Simulation summary

## Rb₃TcH₆ (space group Fm3̄m, no. 225)
PET-OMat-S (machine-learned potential) results
unit cell volume: 728.4 Å³
number of formula units Z: 4

## Ti₇NiSi₈ (space group Pm, no. 6)
DFT-PBEsol results
conventional cell volume: 227.2 Å³
number of atoms in the cell: 16

## YZr₄Pb₃Se (space group Cmcm, no. 63)
DFT (r2SCAN) results
unit cell volume (Z = 4): 835.6 Å³

## Pt₆GaSb (space group P4/mmm, no. 123)
DFT (r2SCAN) results
cell volume V: 126.1 Å³
number of formula units Z: 1